Calculations on Sr3P4O13 in P-1 with DFT-r2SCAN yield a density of 3.66 g/cm³, an energy above competing phases of -1 meV/atom and a cohesive energy of 5.69 eV/atom. Calculations on P4/mmm TiAl(001) on F-43m GaSb(100) with r2SCAN+rVV10 with HSE06 band edges (remark: this method failed a lab check: a barrier's change between two metals on one substrate) yield an electron barrier of 0.309 eV and a hole barrier of 0.305 eV.